| Formula | Space group | Method | Result | measured |
|---|---|---|---|---|
| AgAl | P21/m | r²SCAN | energy above the ground-state hull 24 meV per atom; atomisation energy per atom 3.25 eV atom⁻¹; density of states at the Fermi level 0.22 per eV per atom; unenhanced Sommerfeld coefficient γ 1.04 mJ/(mol K²); density ρ 6.65 g/cm³ | - |
| tetragonal Pt7PdSi2 | I4/mmm, tetragonal | r²SCAN | energy above the ground-state hull 0.0 meV per atom; atomisation energy per atom 5.81 eV atom⁻¹; density of states at the Fermi level 0.48 per eV per atom; unenhanced Sommerfeld coefficient γ 11.4 mJ/(mol K²); density ρ 16.52 g/cm³; ΔH_f (incl. SOC) -0.466 eV atom⁻¹ | - |
| monoclinic TaZr2MgN4 | P2/m, monoclinic | r²SCAN | energy above the ground-state hull 93 meV per atom; atomisation energy per atom 6.61 eV atom⁻¹; density of states at the Fermi level 0.26 per eV per atom; unenhanced Sommerfeld coefficient γ 4.88 mJ/(mol K²); density ρ 8.24 g/cm³; ΔH_f (incl. SOC) -1.581 eV atom⁻¹ | - |
| orthorhombic Ni14CoTa | Amm2, orthorhombic | r²SCAN | energy above the ground-state hull 86 meV per atom; atomisation energy per atom 4.87 eV atom⁻¹; density of states at the Fermi level 1.16 per eV per atom; unenhanced Sommerfeld coefficient γ 43.7 mJ/(mol K²); density ρ 10.05 g/cm³; ΔH_f (incl. SOC) -0.005 eV atom⁻¹ | - |
| orthorhombic VTi2Ge6 | C222, orthorhombic | r²SCAN | energy above the ground-state hull 95 meV per atom; atomisation energy per atom 4.45 eV atom⁻¹; density of states at the Fermi level 0.37 per eV per atom; unenhanced Sommerfeld coefficient γ 7.74 mJ/(mol K²); density ρ 7.02 g/cm³ | - |
| rhombohedral Cu6Ge | R-3m, rhombohedral | r²SCAN | energy above the ground-state hull 35 meV per atom; atomisation energy per atom 3.86 eV atom⁻¹; density of states at the Fermi level 0.27 per eV per atom; unenhanced Sommerfeld coefficient γ 4.48 mJ/(mol K²); density ρ 8.97 g/cm³ | - |
| rhombohedral Hg | R-3m, rhombohedral | r²SCAN | energy above the ground-state hull 6 meV per atom; atomisation energy per atom 0.46 eV atom⁻¹; density of states at the Fermi level 0.30 per eV per atom; unenhanced Sommerfeld coefficient γ 0.70 mJ/(mol K²); density ρ 12.34 g/cm³; ΔH_f (incl. SOC) -0.001 eV atom⁻¹ | cohesive energy 65 kJ/mol (solid, 0 K), Sommerfeld coefficient 1.86 mJ/(mol K²) (solid), density 14.19 g/cm³ (solid, frozen solid) |
| orthorhombic Al5Rh2Ba | Immm, orthorhombic | r²SCAN | energy above the ground-state hull 43 meV per atom; atomisation energy per atom 4.56 eV atom⁻¹; density of states at the Fermi level 0.43 per eV per atom; unenhanced Sommerfeld coefficient γ 8.08 mJ/(mol K²); density ρ 4.99 g/cm³ | - |